Ba2Hf3O8 in No. 12, N_O defect, most favourable growth environment for this defect, position 4i, (x, y, z) = (0.09, 0, 0.4) / r2SCAN with HSE06 band edges / charge-state +3 formation energy (E_F at the VB maximum): -0.97 eV / charge-state 0 formation energy (E_F at the VB maximum): 2.14 eV / charge-state -1 formation energy (E_F at the VB maximum): 4.18 eV
SbSiTe3 in R-3, N on Te's site, in the growth that favours it most / r2SCAN+rVV10 with HSE06 band edges / charge-state 0 formation energy (E_F at the VB maximum): 3.20 eV / charge-state -1 formation energy (E_F at the VB maximum): 3.22 eV
Be2Si2As3P in No. 5, Be_Si defect, at the chemical potential limit most favorable to the defect / r2SCAN with HSE06 band edges (remark: further charges may be stable) / charge-state 0 formation energy (E_F at the VB maximum): 1.95 eV / charge-state -1 formation energy (E_F at the VB maximum): 1.99 eV / charge-state -2 formation energy (E_F at the VB maximum): 2.18 eV
Lu3B5O12 in No. 53, Mg_Lu defect, most favourable growth environment for this defect, position 8i, (x, y, z) = (0.14, 0.0, 0.31) / r2SCAN with HSE06 band edges (remark: further charges may be stable) / charge-state 0 formation energy (E_F at the VB maximum): 1.34 eV / charge-state -1 formation energy (E_F at the VB maximum): 2.72 eV